Calculated properties

Within r2SCAN+rVV10, orthorhombic BaZn₂O₃ [#36] is found to have an electron density-of-states effective mass of 0.32 m0, a DOS effective mass md* for holes of 4.94 m0, a closest approach in energy of the next band to the lowest conduction band in the vicinity of the CBM of 1.37 eV, a minimum directional electron effective mass of 0.32 m0, an electron effective mass in the heaviest direction of 0.33 m0 and a magnitude of the exchange splitting of the conduction band edge of 0.00 eV.